DFT results

compound & symmetry & case & method & median phonon MFP for thermal transport [nm] & median heat-carrier speed [km/s] & median heat-carrier lifetime [ps] \\
\hline
rhombohedral PdPt$_{4}$S$_{8}$ & No. 166 & at 600 K & r2SCAN meta-GGA & 5.0 & 2.5 & 2.1 \\